Computed values

1. rhombohedral LaYI3Br3 in R3: PBEsol, at the ground state's structure estimated energy separation from the Ce³⁺ 5d state to the conduction band minimum 0.91 eV
2. tetragonal zirconium oxide sulfide: r²SCAN + spin-orbit coupling Seebeck coefficient at zero doping and 600 K with 1/τ(E) ∝ DOS(E) -619 μV/K, Seebeck coefficient at zero doping and 900 K with 1/τ(E) ∝ DOS(E) -491 μV/K
3. ZrCuSn in P-6m2: GGA-PBEsol density of states N(E) averaged over approximately EF ± 0.2 eV 0.442 states/eV per atom, Voigt–Reuss–Hill shear modulus 66.83 GPa, polycrystalline Young's modulus (Hill) 169.3 GPa, elastic tensor component C11 220.3 GPa, elastic tensor component C12 92.92 GPa, elastic tensor component C13 77.40 GPa
4. tetragonal MgCrRh4Ga2 in P4/mmm: PBEsol+DMFT largest long-lived d-shell local moment in the paramagnetic state 3.108 Bohr magnetons, maximum equal-time d-shell moment 3.410 Bohr magnetons
5. cubic Y3Au3Bi4 in I-43d, carbon incorporated on the bismuth sublattice: r²SCAN+rVV10 with HSE06 band edges unpaired electron count at charge +1 0.00, unpaired electron count at charge 0 1, unpaired electron count at charge -1 0.00
6. 3R-molybdenum sulfoselenide in R3m: r²SCAN Fröhlich effective mass for holes 0.82 mₑ, Frohlich mass (electron) 0.67 mₑ
7. monoclinic IrSbS in P21/c: r²SCAN DOS effective mass md* of the conduction band 1.4 mₑ, 300 K effective density of conduction-band states NC 4.3e+19 per cm³, energy distance from the lowest conduction band to the next 0.00 eV, effective mass of a hole (m*h) 0.45 mₑ, effective hole mass for density of states calculations 0.74 mₑ, effective valence band density of states (300 K) 1.6e+19 per cm³
8. inverse spinel magnesium indate in Imma: r²SCAN volume per atom 13 Å³/atom
9. orthorhombic MgRh3Sn2 in Cmmm: r²SCAN (remark: metallic, and in good metals electrons carry most of the heat) ratio of bulk modulus to shear modulus 2.45, longitudinal sound velocity 5.06 km/s, vt 2.60 km/s, mean acoustic wave velocity 2.91 km/s, ΘD 344 K, minimum lattice thermal conductivity 0.90 W/m-K
10. tetragonal silver hexafluorotitanate in P42/mnm, negative charge carriers (e⁻): HSE06 + spin-orbit coupling (remark: The electrons are so heavy that they may hop rather than move in bands, which the calculation assumes) largest ratio of power factor to scattering time at room temperature 5.1 ×10¹⁰ W/(m K² s), largest ratio of power factor to scattering time at 600 K 5.6 ×10¹⁰ W/(m K² s), largest ratio of power factor to scattering time at 900 K 4.8 ×10¹⁰ W/(m K² s)
11. rhombohedral lithium metavanadate in R3c: r²SCAN high-frequency dielectric constant ε∞ 5.46, lowest optical phonon frequency at Γ 184 cm⁻¹, ω_max(Γ) with LO–TO splitting 930 cm⁻¹
12. monoclinic Al4Te3S in Cm: TASK theoretical band gap 2.0 eV
13. TiCo6Al in P4/mmm: r²SCAN normalized volume derivative of the magnetic moment, (V/M)(dM/dV) 0.84, bulk modulus 185 GPa
14. tetragonal aluminum orthotantalate in I41md, aluminum vacancy defect: r²SCAN with HSE06 band edges unpaired electron count at charge +2 1, unpaired electron count at charge 0 1, unpaired electron count at charge -1 0.00, unpaired electron count at charge -2 1, unpaired electron count at charge -3 0.00
15. trigonal Ge3SSe5 in P31m: LDA theoretical band gap 0.0 eV
16. MgPdCuSn in F-43m: r²SCAN theoretical band gap 0.0 eV
17. orthorhombic Ba3AlS4Br in Pnma: r²SCAN and r²SCAN+rVV10 highest polar longitudinal optical phonon frequency 517 cm⁻¹
18. rhombohedral Mn3PO7 in R3m: HSE (remark: doubtful: it includes the strain energy of another functional's geometry) enthalpy of formation -1.9 eV atom⁻¹
19. AgZnPO4 in P21, N on O's site, site 2a at 0.23 0.17 0.68, in equilibrium with the phases into which the crystal would decompose: r²SCAN with HSE06 band edges (remark: further charges may be stable) defect formation energy of the 0 charge state for EF at the valence band edge 4.14 eV, defect formation energy of the -1 charge state for EF at the valence band edge 6.39 eV
20. chalcopyrite zinc germanium diarsenide, (101) slab, outermost layer As, subsurface Zn, As and Ge and, on the other side, outermost layer Zn, subsurface As and Ge: r²SCAN mean surface energy γ 0.89 J m-2, mean direction-averaged surface stress (tensile positive) 1.3 N/m
21. orthorhombic Pd6AuZn5 in Immm: r²SCAN average interband ε₂ between 800 and 2500 nm 22
22. orthorhombic LaYTe3 in Cmcm: r²SCAN+rVV10 n(La 5d) per atom summed over filled states 1.9, n(La 4f) per atom summed over filled states 0.2, mean energy of the filled lanthanum 4f states measured from the valence band edge -1.70 eV, n(Y 4d) per atom summed over filled states 1.9, n(Te 5s) per atom summed over filled states 1.7, mean energy of the filled tellurium 5s states measured from the valence band edge -10.76 eV
23. tetragonal Sr4Sn3O10 in I4/mmm: r²SCAN B0 147 GPa
24. rhombohedral BaSrAgGe in R3m: HISS volume per atom 40 Å³/atom